1. NbPt3Se6Te2 [P3m1, no. 156]: PBEsol+DMFT Sommerfeld constant 13.12 mJ/(mol K²)
2. BaCo2Ge2 [I4/mmm, no. 139]: PBEsol+DMFT Sommerfeld constant 5.300 mJ/(mol K²)
3. TiHfTaGe6 [P2, no. 3], at 4.5 GPa: PBEsol+DMFT Sommerfeld constant 6.300 mJ/(mol K²)
4. TaMoS2Te2 [R3m, no. 160]: PBEsol+DMFT Sommerfeld constant 10.530 mJ/(mol K²)
5. MgTiAuZn [F-43m, no. 216], on the lattice of MgZrAuZn: PBEsol+DMFT Sommerfeld constant 7.612 mJ/(mol K²)
6. ZrNbCO [P4/mmm, no. 123], on the lattice of ZrNbCN: PBEsol+DMFT Sommerfeld constant 3.856 mJ/(mol K²)
7. ZnNi4AlP [P4/mmm, no. 123]: PBEsol+DMFT Sommerfeld constant 18.032 mJ/(mol K²)
8. La2ZnNiSb2 [P-6m2]: PBEsol+DMFT Sommerfeld constant 9.546 mJ/(mol K²)
9. ordered Ta0.75Nb0.25W [I4mm, no. 107]: PBEsol+DMFT Sommerfeld constant 2.890 mJ/(mol K²)
10. YRhPO [P4/nmm, no. 129]: PBEsol+DMFT Sommerfeld constant 6.908 mJ/(mol K²)
11. Ti3Sn [Pm-3n, no. 223]: PBEsol+DMFT Sommerfeld constant 21.112 mJ/(mol K²)
12. MnAl2Si [P6_3/mmc, no. 194]: PBEsol+DMFT Sommerfeld constant 5.252 mJ/(mol K²)